With r²SCAN, we obtain for CaZn$_2$N$_2$ (P$\bar{3}$m1, no. 164) a conventional cell volume of 61.40 Å³ and a number of atoms in the cell of 5.

Calculations on In$_3$NP$_2$ (P3m1, no. 156) with GGA-PBEsol yield a volume of the conventional unit cell of 131.4 Å³ and a number of atoms in the cell of 6.

With rev-vdW-DF2, we obtain for GeSnO$_2$Cl$_2$ (P4mm, no. 99) a unit cell volume of 100.7 Å³ and a number of atoms in the cell of 6.

Calculations on K3AuCl6 (P21/c) with r²SCAN+rVV10 yield a unit cell volume (Z = 2) of 553.4 Å³ and a volume per atom of 27.67 Å³.

Calculations on Ni$_6$CuAgAl$_4$ (I4/mmm, no. 139) with TM yield a volume of the unit cell (Z = 2) of 284.1 Å³.

With PET-OMAD-S+D3(BJ) (machine-learned potential), we obtain for Ba3SrC8 (C2) a unit-cell volume (24 atoms) of 502.0 Å³.

With r²SCAN, we obtain for Sn$_4$SSe$_2$Te (P4/mmm, no. 123) a volume of the unit cell of 223.4 Å³ and a number of formula units Z of 1.

With GGA-PBEsol, we obtain for NaNCSe (R3m, no. 160) a conventional cell volume (hexagonal axes, Z = 3) of 259.0 Å³.